DFT results

orthorhombic Al₄CaSe₇ (space group Pmn2₁) by HSE06 → calculated VBM–CBM gap 3.56 eV
V2Te3 (space group R-3c) by r²SCAN → d ln μ/d ln V of the magnetic moment μ 0.56, bulk modulus B 62.7 GPa
trigonal GaPtBiO₆ (space group P3̄1c) by r²SCAN → ΔEf -1.12 eV atom⁻¹
monoclinic CoAuS₂ (space group C2/c) by MACE-MPA-0 (machine-learned potential) → G_VRH 31.90 GPa, Young's modulus (Voigt–Reuss–Hill average) 85.56 GPa, Poisson's ratio from the Hill-averaged bulk and shear moduli 0.341, longitudinal wave speed cL in a polycrystal 4.111 km/s, polycrystalline shear wave velocity 2.020 km/s, Debye temperature from elastic constants 262.7 K
orthorhombic Mn₁₁Ge₈ (space group Pnma), hydrogen interstitial (Hᵢ) by r²SCAN → binding energy of a single interstitial H atom 0.15 eV, relaxation volume Ω_rel of an interstitial hydrogen atom 2.6 Å³, net cell magnetic moment change ΔM for one added H atom -0.01 μB, net magnetic moment reduction caused by one added H atom 0.01 μB
monoclinic MnCO₇S (space group P2₁/m) by r2SCAN+U+rVV10 → NN C–O separation 1.20 angstrom, NN S–O separation 1.46 angstrom, NN Mn–O separation 1.85 angstrom
rhombohedral Al₂IrSr₂ (space group R3̄m) by r²SCAN → R(450 nm) 36 %, R(550 nm) 50 %, R(633 nm) 54 %, R(650 nm) 55 %
monoclinic Ga₁₅TlGe₈S₈ (space group C2), (201) surface by r²SCAN → E_surf 0.69 J/m2
C26H20B2F8N8Pd (space group P-1) by r2SCAN+SOC → r²SCAN bandgap including SOC 2.86 eV
rutile PtO2 (space group P42/mnm) by r²SCAN → ρ_calc 11.5 g cm⁻³; vs observed: PtO2 (phase not stated): density = 10200 kg/m³ (298 K)
tetragonal CuAgY (space group I4mm), (110) surface, 5.0 Å film by HSE06 → near-Fermi-level density of states (DOS, window half-width ≈ 0.2 eV) 0.583 states/eV per atom
tetragonal Zn₄TeSe₂S (space group I4̄2m) by r²SCAN → specific heat cv at 298 K 0.325 J g⁻¹ K⁻¹
WICl3 (space group C2/m) by r2SCAN+U+rVV10 → W-site μ_spin magnitude (incl. SOC) 1.20 μB
Cr2Am(P2O7)2 (space group P-1) by r2SCAN+U shifted to the HSE06 gap → n∞ 1.84, high-frequency dielectric constant 3.38, RI at 589 nm 1.75, static electronic birefringence 0.162, birefringence Δn at 589 nm 0.449, direct absorption edge (α = 1 μm⁻¹) 1.82 eV
rhombohedral CoSrF₆ (space group R3̄) by r2SCAN+U → valence-band hole effective mass within the ab plane 5.0 mₑ, hole effective mass along the c axis 13 mₑ
amorphous silicon-nitrogen-oxygen (36.4 at.% Si, 18.2 at.% N and 45.5 at.% O), carbon-for-oxygen substitution (C_O) by HSE06 (remark: this method missed its lab check in oxides; a learned potential made the glass; HSE06 spreads holes too much in silica; often inside a band) → 1σ site-to-site variation in the vertical trap level above EV, charge state change +1 to +2 0.77 eV, 1σ site-to-site variation in the vertical trap level above EV, charge state change -1 to -2 0.83 eV